Simulation summary

According to Boltzmann equation in the hybrid HSE06, Pb3GeO8 [Immm] (temperature: 300) has a mean lattice thermal conductivity at 300 K by the Boltzmann equation in HSE06 of 8.05 W/(m K), a lattice thermal conductivity in its worst direction at 300 K by the Boltzmann equation in HSE06 of 6.54 W/(m K), a ratio of the best direction's lattice thermal conductivity to the worst's at 300 K by the Boltzmann equation in HSE06 of 1.54, a mean width of the phonons, as a share of their frequency, at 300 K by the Boltzmann equation in HSE06 of 2.62 % and a share of the lattice thermal conductivity that is tunnelling between modes at 300 K by the Boltzmann equation in HSE06 of 5.24 %.

According to Boltzmann equation in the hybrid HSE06, orthorhombic SnPtO4 [Pnma] (temperature: 300) has a mean lattice thermal conductivity at 300 K by the Boltzmann equation in HSE06 of 48.45 W/(m K), a lattice thermal conductivity in its worst direction at 300 K by the Boltzmann equation in HSE06 of 7.69 W/(m K), a ratio of the best direction's lattice thermal conductivity to the worst's at 300 K by the Boltzmann equation in HSE06 of 13.35, a mean width of the phonons, as a share of their frequency, at 300 K by the Boltzmann equation in HSE06 of 0.50 % and a share of the lattice thermal conductivity that is tunnelling between modes at 300 K by the Boltzmann equation in HSE06 of 1.00 %.